* ZrCo2Ge in Immm: PBEsol+DMFT maximum PM-phase persistent d-shell moment 0.561 μ_B, largest instantaneous d-electron local moment 1.456 μ_B, QP mass enhancement 2.071
* Pd5AgZn6 in Cmmm: DFT (r2SCAN) plasma frequency 6.99 eV, √⟨v_F²⟩ 11.0 ×10⁵ m/s, resistivity–mean free path product (ρλ) 11.7 ×10⁻¹⁶ Ω m², plasma frequency along the direction where it is lowest 6.04 eV, max. plasma freq. 8.60 eV, figure of merit ρλ along the optimal transport axis 8.23 ×10⁻¹⁶ Ω m²
* LaAg3Sb2 in P-3m1, +1.12% shear deformation between [1-100] and [11-20]: hybrid DFT (HSE06) (remark: doubtful: the gap is so narrow that the bands may be crossed or inverted) theoretical energy gap 0.1 eV
* Sr2P2TeO9 in P-1: DFT (r2SCAN) (remark: without LO-TO splitting) highest-frequency Γ mode without LO–TO splitting 1177 cm⁻¹
* Yb3Co4Ge13 in Pm-3n: DFT (r2SCAN) average Yb Bader charge 1.41 e, average Co Bader charge -0.42 e, average Ge Bader charge -0.20 e
* Cd2MgSe2Te in Imm2: PBEsol+D3 harmonic mean of the directional hole effective masses 0.276 m_0
* La6P3SeS2 in C2/m: r²SCAN+rVV10 elastic constant C46 -11.0 GPa
* Y3RhIr2ZnIn2 in Amm2: DFT (r2SCAN) N(E_F) with SOC 0.66 per eV per atom
* CsScHf3Zr8N16 in R-3m: DFT (r2SCAN) crystal density 5.76 g cm⁻³, energy above the convex hull of competing phases 48 meV/atom, cohesive energy 6.76 eV/atom
* MgHg2S3 in Imm2, interstitial S, optimal growth conditions for forming the defect: r²SCAN+rVV10 with HSE06 band edges formation energy in the +4 charge state with the Fermi level at the valence band maximum 0.20 eV, formation energy in the +3 charge state with the Fermi level at the valence band maximum 0.07 eV, formation energy in the +2 charge state with the Fermi level at the valence band maximum 0.08 eV, formation energy in the +1 charge state with the Fermi level at the valence band maximum 0.76 eV, formation energy in the 0 charge state with the Fermi level at the valence band maximum 1.11 eV
* Sn2SSeTe2 in C2/m, neutral Se-on-Sn antisite (next to 2 S, 2 Se and 2 Te), 36-atom cell: DFT (PBEsol) N(E) within ~0.4 eV of E_F 0.313 states/eV per atom
* Ni3Pt4Si in I4/mmm: r²SCAN+SOC spin-only saturation magnetization μ₀M_s 0.34 T
* NaAuF6 in R-3: DFT (PBEsol) wavenumber of the lowest-lying optical phonon at the Brillouin zone centre (negative if imaginary) -57.73 cm⁻¹, average ε_∞ 2.708, static refractive index n(0) averaged over directions 1.646, signed birefringence (n_ε − n_ω) 0.090
* Ag2PbO2 in C2/c: DFT (r2SCAN) incompressibility 48 GPa
* BaAgTeCl in P4/nmm: r²SCAN+rVV10 elastic constant C11 70.5 GPa, elastic constant C12 24.7 GPa, elastic constant C13 30.1 GPa, elastic constant C33 45.8 GPa, elastic constant C44 11.4 GPa, elastic constant C66 16.7 GPa
* TaCoRh in C2/m, -1.5% biaxial strain in the (001) plane: BEEF-vdW N(E) within ~0.2 eV of E_F 0.776 states/eV per atom, energy difference ΔE with respect to the unstrained lattice 8.534 meV/atom, mean in-plane normal stress in the tension-positive convention -6.393 GPa
* Ba3Mg2 in P4/mmm: r²SCAN+rVV10 enthalpy of formation 0.0 eV/atom
* In3GaSe2S2 in P3m1: RS-DDH theoretical widest band gap in the vicinity of the Fermi level 1.492 eV, theoretical energy of the lowest unoccupied state relative to the highest occupied state 1.492 eV
* SrYbI2F2 in P4mm: hybrid DFT (HSE06) theoretical energy gap 3.3 eV
* alpha-As2Te3, substitutional B impurity at the Te site (site 3 of 3), 1 out of 18: PET-MAD-S 1.6+D3(BJ) (machine-learned potential) ΔE_sub 2.3 eV
* Sn3Si4C3 in Cm: DFT (r2SCAN) N(E) within ~0.4 eV of E_F 0.168 states/eV per atom
* PtTe in Cmcm: DFT (r2SCAN) mean atoms-in-molecules (AIM) basin volume for Pt 20.8 Å^3, mean atoms-in-molecules (AIM) basin volume for Te 23.8 Å^3
* Ba2Zn7Al in P-4m2: DFT (r2SCAN) shear modulus G 13.0 GPa, Young's modulus E 35.6 GPa, Poisson ratio 0.37, crystal density 5.70 g cm⁻³, hydrostatic bulk modulus 44.3 GPa, elastic anisotropy (universal index) 15
* Cs2KInBr3Cl in Pm: PET-OMAD-S (machine-learned potential) shear sound speed (polycrystalline) 1.288 km/s, Debye temperature (elastic) 126.4 K
* BaCrF5(1 1 0) surface in P212121, a half-occupied layer of F termination above a half-occupied layer of F and F: r²SCAN+U displacement of surface fluorine atoms away from the middle of the slab -0.12 Å
* C18H10Cl2 in P-1: r²SCAN+rVV10 E above hull 172 meV/atom, cohesive energy 5.49 eV/atom, crystal density 1.62 g cm⁻³
* Cs3Ca2MgCl9 in P-3m1: r²SCAN+rVV10 electric field gradient V_zz at Ca -0.079 ×10²¹ V/m², Ca-site field-gradient asymmetry parameter 0.00, magnitude of the Ca quadrupole coupling constant 0.078 MHz, highest nuclear quadrupole resonance frequency of calcium 0.017 MHz, electric field gradient V_zz at Mg 0.039 ×10²¹ V/m², Mg-site field-gradient asymmetry parameter 0.00
* Cd2SnZnO4 in P2/m, at a pressure of 16 GPa: DFT (r2SCAN) unit cell dimension a 5.699 Å, length of lattice vector b 3.245 Å, lattice parameter c 5.524 Å, crystal density 8.160 g cm⁻³, average distance from each atom to its closest neighbor 2.182 Å, average distance from the Cd site to its 6 nearest neighbors 2.333 Å
* MnTi2S6 in P-3m1: DFT (r2SCAN) incompressibility 30 GPa
* PdPt4Au in P4/mmm: DFT (r2SCAN) enthalpy of formation 0.0 eV/atom
* ordered TiFeRhGa0.5Al0.5 in P-4m2: DFT (r2SCAN) K/G 1.67, longitudinal speed of sound 6.88 km/s, transverse speed of sound 3.97 km/s, mean sound speed 4.41 km/s, θ_Debye 559 K, minimum lattice thermal conductivity 1.5 W/m-K
* Au3Si in Cmmm: DFT (r2SCAN) N(E) within ~0.2 eV of E_F 0.406 states/eV per atom, avg. Fermi velocity v_F 7.983 10⁵ m/s, Drude ħω_p (rms average over x, y and z) 7.068 eV, orientation-averaged ρλ product 9.066 10⁻¹⁶ Ω m²